First-principles data

Calculations on In3La in Pm-3m, no. 221 with HSEsol yield an energy of formation of -0.61 eV per atom. As measured, In3La (Pm-3m) has a formation enthalpy of -49.94 kcal/mol (AuCu3 type, 298 K, DTA).
Calculations on PbP7 in P21/c with DFT (r2SCAN) yield an energy of formation of -0.05 eV per atom.
With DFT (r2SCAN), we obtain for Cd4SSe2Te in Cm, no. 8 an energy of formation of -0.72 eV per atom.
Calculations on Hf3Zr3AlSb2 in P-62m with DFT (r2SCAN) yield an energy of formation of -0.55 eV per atom.